Formula & Symmetry & System & Theory & Result \\
\hline
BeGeAs2 & I-42d & - & r2SCAN & band edge's slope at 300 K (valence edge at a fixed lattice) 0.12 meV/K; band edge's zero point shift (valence edge at a fixed lattice) 26 meV; band edge's shift at 300 K (valence edge at a fixed lattice) 48 meV \\
monoclinic NaYMgWO$_6$ & P2$_1$, No. 4 & - & an optimally tuned hybrid (PBE-based, with a spin-orbit correction) & computed excess of the least direct gap over the band gap, by the optimally tuned hybrid 0.04 eV \\
tetragonal La$_4$RhIn$_3$ & P4/mmm, No. 123 & - & r2SCAN & magnetic moment 0.03 μB/atom \\
YSBr & Pmmn & - & HSE06 & computed band gap 3.85 eV \\
HfZrO4 & P-1 & Zr on Hf's site & HSE06 & transition level above valence band (0/-1) 5.37 eV; transition level below conduction band (0/-1) 0.05 eV \\
monoclinic YAu$_{11}$Ga & C2/m, No. 12 & - & r2SCAN & states at the Fermi level per eV per atom of its element (Y 4d) 0.74; states at the Fermi level per eV per atom of its element (Au 5d) 0.088; states at the Fermi level per eV per atom of its element (Ga 4s) 0.088; states at the Fermi level per eV per atom of its element (Ga 4p) 0.43 \\
trigonal SrCePd$_2$Sb$_2$ & P$\bar{3}$m1, No. 164 & - & HSE06 & computed band gap 0.00 eV \\
monoclinic TiNi$_3$Si$_4$ & Pm, No. 6 & neutral nickel antisite on the titanium site (Ni$_{\mathrm{Ti}}$), 32-atom cell, from the pure elements & PET-OMat-S (machine-learned potential) & formation energy -0.30 eV \\
orthorhombic BaMnSbSe$_4$ & Pnma, No. 62 & - & r2SCAN & volume 29.0 Å³/atom \\
monoclinic MgNi$_2$O$_4$ & Cm, No. 8 & - & r2SCAN+U & mean Bader charge (Mg) 1.75 e; mean Bader charge (Ni) 1.45 e; mean Bader charge (O) -1.16 e \\
La2MnAl3 & R-3m & - & r2SCAN & interband ε2 (0.5 eV) 55; interband ε2 (0.75 eV) 54; interband ε2 (1 eV) 51; interband ε2 (1.25 eV) 38; interband ε2 (1.5 eV) 33; interband ε2 (2 eV) 23 \\
orthorhombic Zr₂AuN & No. 63 & - & r2SCAN & field gradient Vzz (N) -0.30 ×10²¹ V/m²; field gradient's asymmetry (N) 0.95; quadrupole coupling size (N) 0.149 MHz; highest NQR line (N) 0.147 MHz \\